{"compound": "NaInW2O8", "space_group": "P2/c", "method": "r²SCAN+rVV10", "cell volume V (24 atoms) [Å³]": 291.6, "volume per atom [Å³]": 12.15}
{"compound": "Li2SrO2", "space_group": "P-3m1", "method": "DFT-r2SCAN", "conventional cell volume [Å³]": 534.1, "number of atoms in the cell": 45}
{"compound": "CsAs4O6F", "space_group": "C2/m, #12", "method": "HSE06+D3", "conventional cell volume [Å³]": 420.2, "number of atoms in the cell": 24, "volume per atom [Å³]": 17.51}
{"compound": "Tl2ZrBr6", "space_group": "R-3, #148", "method": "r²SCAN+rVV10", "volume of the conventional unit cell (hexagonal axes) [Å³]": 857.2, "number of formula units Z": 3, "volume per atom [Å³]": 31.75}
{"compound": "Cs2PdTe2", "space_group": "Immm, #71", "method": "DFT-PBEsol", "unit-cell volume [Å³]": 370.5, "number of atoms in the cell": 10}
{"compound": "Ca6Cr2O", "space_group": "Fm-3m, #225", "method": "DFT-PBEsol", "remark": "not the ground state", "unit cell volume (Z = 4) [Å³]": 971.8}
{"compound": "As2S2Se", "space_group": "R-3m, #166", "method": "r²SCAN+D3(BJ)", "unit cell volume (hexagonal axes, 15 atoms) [Å³]": 317.1}
{"compound": "Ba3Sc2O7", "space_group": "I4/mmm, #139", "method": "DFT-HSE06", "unit-cell volume (Z = 2) [Å³]": 375.9, "volume per atom [Å³]": 15.66}
{"compound": "Ca2ZnNSb", "space_group": "P2_1/m, #11", "method": "WC", "unit cell volume [Å³]": 214.0, "number of atoms in the cell": 10}
{"compound": "Y3S5", "space_group": "P2_1/c, #14", "method": "r²SCAN+rVV10", "cell volume (Z = 4) [Å³]": 683.2, "volume per atom [Å³]": 21.35}
{"compound": "TiTa2VC2", "space_group": "Pm, #6", "method": "DFT-r2SCAN", "conventional cell volume (6 atoms) [Å³]": 76.82}
{"compound": "KCrH2F6", "space_group": "C2/c, #15", "method": "r²SCAN+U", "unit-cell volume [Å³]": 520.4, "number of formula units Z": 4, "volume per atom [Å³]": 13.01}